According to vdW-DF2, AlGaIn2P2As2 (No. 5) has a unit-cell volume of 427.3 Å³, a number of formula units Z of 2 and a volume per atom of 26.70 Å³.
According to r²SCANh, L12 Rh3Zr has a unit-cell volume of 60.04 Å³ and a number of formula units Z of 1.